Computed values

rocksalt strontium telluride [Fm-3m] was studied in r²SCAN+rVV10 and r²SCAN, where its electron Fröhlich coupling constant equals 1.41, its electron polaron stabilization energy equals 30 meV, its electron polaron effective mass equals 0.47 mₑ, its dimensionless Fröhlich hole–phonon coupling constant equals 1.64, its E_bind of the hole polaron equals 35 meV and its polaron-renormalised hole mass equals 0.85 mₑ.